Calculated properties

LiAsF6 in #148, sulfur substitutional on fluorine by r2SCAN with HSE06 band edges (remark: further charges may be stable) => (0/−) level relative to the valence band maximum 6.07 eV, (0/−) level's depth below the conduction band minimum 2.31 eV
Ba2BiTaO6 in C2/m, Sn on Bi's site by hybrid DFT (HSE06) (remark: The perfect crystal gains by a distortion that a defect or a carrier set off in another calculation, so it is probably unstable at 0 K, and these numbers are for the undistorted form) => (+/−) level relative to the valence band maximum 2.48 eV, (+/−) level's depth below the conduction band minimum 1.05 eV
4H-SiC, complex formed by a chlorine substitutional on carbon and a phosphorus substitutional on carbon by hybrid DFT (HSE06) (remark: at or just beyond a band edge in HSE06) => (−/2−) level relative to the valence band maximum 3.23 eV, (−/2−) level's depth below the conduction band minimum -0.09 eV
NbS4 in #15, niobium vacancy by r2SCAN+rVV10 with HSE06 band edges (remark: further charges may be stable; From another starting structure this defect rearranged the whole cell, so a lower form exists, its energies are upper limits, and its levels may be wrong) => (0/−) level relative to the valence band maximum 0.76 eV, (0/−) level's depth below the conduction band minimum 0.84 eV, (−/2−) level relative to the valence band maximum 1.36 eV, (−/2−) level's depth below the conduction band minimum 0.25 eV
YZn3N3 in #194, carbon substitutional on nitrogen, Wyckoff 4f, x = 1/3, y = 2/3, z = 0.08 by r2SCAN with HSE06 band edges => (0/−) level relative to the valence band maximum 0.03 eV, (0/−) level's depth below the conduction band minimum 1.82 eV
CsK2Ho(PO4)2 in P-3m1, Ba on Cs's site by r2SCAN with HSE06 band edges (remark: 4f levels left out) => (+/0) level relative to the valence band maximum 5.26 eV, (+/0) level's depth below the conduction band minimum 1.54 eV
wurtsalt ZnZrN2, interstitial nitrogen by r2SCAN with HSE06 band edges (remark: further charges may be stable) => (3+/2+) level relative to the valence band maximum 0.74 eV, (3+/2+) level's depth below the conduction band minimum 2.46 eV, (2+/+) level relative to the valence band maximum 0.91 eV, (2+/+) level's depth below the conduction band minimum 2.30 eV, (+/−) level relative to the valence band maximum 1.02 eV, (+/−) level's depth below the conduction band minimum 2.18 eV
1T-ZrS2 in P-3m1, Nd on Zr's site by hybrid DFT (HSE06) (remark: 4f levels left out) => (3+/−) level relative to the valence band maximum 0.34 eV, (3+/−) level's depth below the conduction band minimum 1.38 eV
Ca2GeSiN4 in #82, nitrogen vacancy by DD-RSH-CAM => (0/−) level relative to the valence band maximum 3.79 eV, (0/−) level's depth below the conduction band minimum 1.77 eV
Ca3WO6 in #148, niobium substitutional on tungsten, Wyckoff position 3b at (0, 0, 0.5) by r2SCAN with HSE06 band edges => (0/−) level relative to the valence band maximum 1.48 eV, (0/−) level's depth below the conduction band minimum 3.39 eV
baddeleyite (ZrO2), complex formed by a germanium substitutional on zirconium and a nitrogen substitutional on oxygen by DFT (r2SCAN) (remark: Ge_Zr–N_O(+5) has rearranged away from the named sites) => (5+/4+) level relative to the valence band maximum 0.10 eV
1T-HfS2, tantalum substitutional on hafnium by r2SCAN+rVV10 with HSE06 band edges => (+/0) level relative to the valence band maximum 1.39 eV, (+/0) level's depth below the conduction band minimum 0.47 eV